We ran DFT-PBEsol on SrRuPF (P4/nmm) and found that its unit cell volume (Z = 2) is 136.7 Å³ and its volume per atom is 17.09 Å³.

We ran DFT-r2SCAN on cubic Y₂Co₂O₇ (#227) and found that its unit cell volume (Z = 8) is 944.2 Å³.

We ran PBE+D3(BJ) on monoclinic NbMoW₂Te₈ (#6) and found that its unit cell volume (Z = 1) is 294.5 Å³.

We ran r2SCAN+D3(BJ)-ATM on Cu2ZrS3 (C2/m) and found that its unit cell volume is 442.1 Å³ and its number of atoms in the cell is 24.

We ran EAM (force field) on fcc copper and found that its unit cell volume (4 atoms) is 47.24 Å³.

When wurtzite magnesium telluride (#186) is calculated with DFT-PBE, the unit cell volume is 138.0 Å³, the number of atoms in the cell is 4 and the volume per atom is 34.51 Å³.

We ran EAM (force field) on tetragonal WPt (#123) and found that its unit cell volume is 33.27 Å³, its number of formula units Z is 1 and its volume per atom is 16.64 Å³.

We ran DFT-PBEsol on face-centered cubic palladium and found that its unit cell volume is 58.43 Å³ and its number of atoms in the cell is 4.

We ran SOGGA on monoclinic TaNb₃AsP₃ (#8) and found that its unit cell volume is 252.0 Å³, its number of formula units Z is 2 and its volume per atom is 15.75 Å³.

When Mn3GaN (P4/mmm) is calculated with DFT-HSE06 (remark: not the ground state), the unit cell volume (Z = 1) is 69.50 Å³.

We ran DFT-r2SCAN on hexagonal tungsten monocarbide and found that its unit cell volume is 20.83 Å³ and its number of formula units Z is 1.

We ran DFT-r2SCAN on hexagonal PtPd₃Ge₂ (#187) and found that its unit cell volume is 90.64 Å³ and its number of formula units Z is 1.

When ScNbAl4 (F-43m) is calculated with r2SCANh, the unit cell volume (24 atoms) is 398.3 Å³.

We ran DFT-r2SCAN on orthorhombic Na₂Zn₂Si₂O₇ (#40) and found that its unit cell volume is 638.6 Å³ and its number of formula units Z is 4.

We ran DFT-PBEsol on K2OsO2Br2Cl2 (Fmmm) and found that its unit cell volume (36 atoms) is 896.1 Å³.

When tetragonal CaY₃Mg₂ (#123) is calculated with DFT-r2SCAN, the unit cell volume (Z = 1) is 186.3 Å³.

When Na2SrO2 (P-3m1) is calculated with DFT-r2SCAN, the unit cell volume (Z = 1) is 75.19 Å³.

When α-cuprous azide is calculated with revPBE+D3, the unit cell volume is 394.6 Å³ and the number of atoms in the cell is 32.

When tetragonal CrN (chromium(III) nitride) (#139) is calculated with DFT-PBE, the unit cell volume (Z = 2) is 35.40 Å³.

We ran DFT-PBE on tetragonal CsBiTi₂O₆ (#123) and found that its unit cell volume is 128.3 Å³ and its number of atoms in the cell is 10.

We ran DFT-r2SCAN on tetragonal Cu₂ZnSnS₄ (copper zinc tin sulphide) (#121) and found that its unit cell volume is 317.0 Å³ and its number of formula units Z is 2.

We ran DFT-r2SCAN on tetragonal Mg₄VRh₅ (#123) and found that its unit cell volume (10 atoms) is 144.9 Å³.

When GeSi4 (C2/m) is calculated with PET-OMat-S (machine-learned potential), the unit cell volume (20 atoms) is 419.6 Å³.

We ran PET-OMat-S (machine-learned potential) on MoCo2Pt (I4/mmm) and found that its unit cell volume is 104.5 Å³ and its number of formula units Z is 2.

When L12 Pt3Pb (Pm-3m) is calculated with DFT-PBEsol, the unit cell volume is 67.02 Å³ and the number of atoms in the cell is 4.

We ran DFT (LDA) on Ti2Zn (P-62m) and found that its unit cell volume (6 atoms) is 90.42 Å³.

When monoclinic Cu₂CdGeS₂Se₂ (#5) is calculated with DFT-r2SCAN, the unit cell volume is 342.2 Å³ and the number of atoms in the cell is 16.

When BiCdO2Cl (P21/m) is calculated with vdW-DF-cx, the unit cell volume (10 atoms) is 186.8 Å³.

We ran SevenNet-l3i5 (machine-learned potential) on cubic ScAgLi₂ (#225) and found that its unit cell volume (Z = 4) is 282.1 Å³.

When rhombohedral Ga₂Al₂C₃ (#166) is calculated with DFT-HSE06, the unit cell volume (hexagonal axes) is 250.3 Å³ and the number of formula units Z is 3.

When rock-salt CaSe (Fm-3m) is calculated with PET-OMat-S (machine-learned potential), the unit cell volume is 212.6 Å³ and the number of formula units Z is 4.

We ran revTPSS on PbSi3C4 (P3m1) and found that its unit cell volume (Z = 1) is 96.92 Å³.